{"formula": "NaAg3HfSe4", "sg": "P-43m", "xc": "HSE", "calculated band gap [eV]": 2.1}
{"formula": "Bi3FeO6", "sg": "Cmc21", "xc": "r2SCAN+U", "magnitude of the Fe spin magnetic moment with spin-orbit coupling [μB]": 3.71}